Compound & Space group & System & Functional & Remark & Highest zone-center phonon frequency [cm⁻¹] & experiment \\
\hline
Ga3In2La3O12 & Ia-3d & - & r²SCAN & without LO-TO splitting & 684 & - \\
ZnNaRbF6 & P312 & - & PET-MAD-S 1.6 (machine-learned potential) & without LO-TO splitting & 480 & - \\
PdNiMn2 & P4/nmm & - & GGA-PBEsol & not the ground state; without LO-TO splitting & 316 & - \\
RuRhTa & P6_3/mmc & - & GGA-PBEsol & without LO-TO splitting & 250 & - \\
IrIn6 & P4/mmm & - & HISS & without LO-TO splitting & 164 & - \\
Hg4CdSeTe4 & R3m & +3.6% shear strain between [11-20] and [0001] & GGA-PBEsol & without LO-TO splitting & 159 & - \\
CrMgP2O7 & C2 & - & HSE & without LO-TO splitting & 1184 & - \\
Ga4GeO4 & I-4 & - & r²SCAN & without LO-TO splitting & 553 & - \\
NiTa3 & Pm-3n & - & SevenNet-0 (machine-learned potential) & without LO-TO splitting & 200 & - \\
germanium disulphide (GeS2) & P3_121 & +1.5% biaxial strain in the (0001) plane, other dimensions held & CHGNet 0.3.0 (machine-learned potential) & without LO-TO splitting & 326 & - \\
half-Heusler PdTiGe & - & - & DFT-LDA & without LO-TO splitting & 260 & - \\
SnAu2Cu3 & C2/m & -3% biaxial strain in the (010) plane & PET-OMAD-S (machine-learned potential) & without LO-TO splitting & 188 & - \\
Si5CGe4 & I-4m2 & at 12 GPa & GFN1-xTB (tight binding) & without LO-TO splitting & 477 & - \\
Nb2TaSb3 & Imm2 & at 3 GPa & MACE-MPA-0 (machine-learned potential) & without LO-TO splitting & 225 & - \\
fluorotribromomethane (CBr3F) & Pnma & at 3 GPa & PET-OMAD-S+D3(BJ) (machine-learned potential) & without LO-TO splitting & 1039 & - \\
Al2PAs & Pmc21 & +1.5% uniaxial strain along [100] & r²SCAN & without LO-TO splitting & 425 & - \\
InMgAg2F7 & Imma & - & r²SCAN & has imaginary modes; without LO-TO splitting & 561 & - \\
AlPt2Ti & P4/mmm & -3% biaxial strain in the (001) plane & r²SCAN & without LO-TO splitting & 364 & - \\
InZn2Ti3 & P4/mmm & - & HSE & without LO-TO splitting & 232 & - \\
Na3B7O12 & P-1 & - & r²SCAN & without LO-TO splitting & 1496 & - \\
AgCu7 & Fm-3m & - & GFN1-xTB (tight binding) & without LO-TO splitting & 184 & - \\
B1 columbium carbide & - & +1.5% uniaxial strain along [111] & r²SCAN & without LO-TO splitting & 504 & unstrained NbC (Fm-3m): zone-centre TO phonon 17 THz, or 567 cm⁻¹ (zone-centre optical mode, TO and LO not distinguished) \\
AlCoPtZr & F-43m & - & GGA-PBEsol & not the ground state; without LO-TO splitting & 267 & - \\
strontium orthoplumbate (Sr2PbO4) & P2_1/m & - & HSE & without LO-TO splitting & 664 & - \\